{"formula": "La5Pd5Zn2", "sg": "C2/m, no. 12", "xc": "r2SCAN", "density of states at the Fermi energy [per eV per atom]": 0.57}